Sc2RuZn2 [I4/mmm]; GGA-PBEsol; bulk resistivity × MFP, c direction 10.88 10⁻¹⁶ Ω m²; Hill-averaged Poisson ratio 0.271; longitudinal wave velocity of the polycrystalline aggregate 5.296 km/s; speed of sound (shear waves, polycrystal) 2.967 km/s; elastic-constant Debye temperature TD 386.0 K